K$_{2}$Pu$_{2}$HfSe$_{6}$ in C2/m, no. 12 by r2SCAN+rVV10 -> formation energy from the elements -1.7 eV/atom
Zr$_{6}$N$_{6}$TeS$_{2}$ in P-31m, no. 162 by PET-OMAD-S (machine-learned potential) -> formation energy from the elements -1.7 eV/atom
Mo$_{3}$Te$_{2}$Se$_{4}$ in Cm, no. 8 by TPSS (remark: doubtful: it includes the strain energy of another functional's geometry) -> formation energy from the elements -0.5 eV/atom
InGa$_{4}$AlSb$_{6}$ in Pmm2, no. 25 by PBEsol -> formation energy from the elements -0.1 eV/atom
Ba$_{3}$OsN$_{3}$ in P6$_{3}$/m, no. 176 by r²SCAN -> formation energy from the elements -0.7 eV/atom
Ca$_{2}$ScAuS$_{6}$ in Fm-3m, no. 225 by HSE06 (remark: doubtful: it includes the strain energy of another functional's geometry) -> formation energy from the elements -0.8 eV/atom
Mg$_{3}$Cu$_{2}$ZnO$_{6}$ in Pm, no. 6 by LDA (remark: doubtful: it includes the strain energy of another functional's geometry) -> formation energy from the elements -2.0 eV/atom
RhSF in P3m1, no. 156 by r2SCAN+rVV10 -> formation energy from the elements -1.2 eV/atom
CaY$_{2}$F$_{8}$ in C2/m, no. 12 by r2SCAN+D3(BJ) -> formation energy from the elements -4.4 eV/atom
LiNa2AgO2 in I4/mmm by r²SCAN -> formation energy from the elements -1.2 eV/atom
InSc$_{3}$SeTe$_{5}$ in R3m, no. 160 by rev-vdW-DF2 (remark: doubtful: it includes the strain energy of another functional's geometry) -> formation energy from the elements -1.0 eV/atom
NbVRh$_{6}$ in P4/mmm, no. 123 by r²SCAN -> formation energy from the elements -0.5 eV/atom
ThPt$_{3}$ in P6$_{3}$/mmc, no. 194 by r²SCAN -> formation energy from the elements -1.1 eV/atom
Ti4O3F9 in C2 by r2SCAN+U -> formation energy from the elements -3.5 eV/atom
SrAg2AlSe4 in I222 by r2SCAN+rVV10 -> formation energy from the elements -1.0 eV/atom
NbNiGe in P-62m, no. 189 by HSE06 (remark: doubtful: it includes the strain energy of another functional's geometry) -> formation energy from the elements -0.5 eV/atom
tetragonal URh2Pb2 in I4/mmm by rVV10 -> formation energy from the elements 0.2 eV/atom
Ba$_{6}$BiSb$_{2}$Br$_{3}$ in C2/m, no. 12 by rev-vdW-DF2 (remark: doubtful: it includes the strain energy of another functional's geometry) -> formation energy from the elements -1.6 eV/atom
HfZrFeNi in Amm2, no. 38 by r2SCAN+rVV10 -> formation energy from the elements -0.2 eV/atom
Lu$_{4}$Zr$_{3}$O$_{12}$ in P-1, no. 2 by r²SCAN -> formation energy from the elements -3.8 eV/atom
Au$_{2}$HgSnSeTe$_{3}$ in Cm, no. 8 by r²SCAN (remark: doubtful: this method may have relaxed the cell to another structure than the given one) -> formation energy from the elements -0.1 eV/atom
Mg$_{5}$FeRh$_{6}$ in Immm, no. 71 by r²SCAN -> formation energy from the elements -0.4 eV/atom
MnIr3 in Pm-3m by HSE06 (remark: doubtful: it includes the strain energy of another functional's geometry) -> formation energy from the elements -0.1 eV/atom
SrLaAg10 in Pmmm by r²SCAN -> formation energy from the elements -0.2 eV/atom